When Hf3Au5 (P4/mmm, no. 123) is calculated with r2SCAN, the theoretical band gap with SOC is 0.00 eV.
When Pd6PtAu (C2/m, no. 12) is calculated with r2SCAN, the theoretical band gap with SOC is 0.00 eV.